With PBEsol, we obtain for LaHg2 in P6/mmm a volume of the conventional unit cell of 75.73 Å³ and a number of atoms in the cell of 3.
With PET-MAD-S 1.6 (machine-learned potential), we obtain for Ge6SnSi in Pm a volume of the conventional unit cell of 192.1 Å³ and a number of formula units Z of 1.